Calculations on CaNiF4 (C2/c) with r2SCAN+U yield a unit cell volume (24 atoms) of 333.6 Å³.